Formula; Space group; Functional; Result
RbBaRhF6; F-43m; HSE06; "volume of the conventional unit cell 579.5 Å³; number of formula units Z 4; volume per atom 16.10 Å³"
Cs2CrTiCl6; C2; r²SCAN+U; "unit cell volume (40 atoms) 1156 Å³; volume per atom 28.91 Å³"
Mg6AgGa2; P-62m; MS-B86bl; "volume of the conventional unit cell (Z = 1) 181.2 Å³; volume per atom 20.14 Å³"
Cu4SnTe4; R3m; r²SCAN+rVV10; unit cell volume (hexagonal axes, Z = 3) 682.8 Å³
Te5Se3; I4/mmm; PBEsol; "unit cell volume 441.5 Å³; number of formula units Z 2"
Sc3AsTe2; C2/m; r2SCAN; conventional cell volume (24 atoms) 572.6 Å³
SrNb2Si2C; P4/mmm; r2SCAN; cell volume V (6 atoms) 108.3 Å³
FeSe2; Pbca; r²SCAN+rVV10; "cell volume 385.4 Å³; number of formula units Z 8"
CeLaRu4; F-43m; MACE-MPA-0 (machine-learned potential); "unit cell volume (24 atoms) 442.3 Å³; volume per atom 18.43 Å³"
Pb2HfSnO6; I4/m; PBEsol; volume of the unit cell (Z = 2) 270.9 Å³
Hf2W3Re; R-3m; r2SCAN; "cell volume (hexagonal axes) 322.4 Å³; number of atoms in the cell 18"
BaPb2Te3; P-3m1; rMS-RPBEl; "cell volume V 229.0 Å³; number of atoms in the cell 6"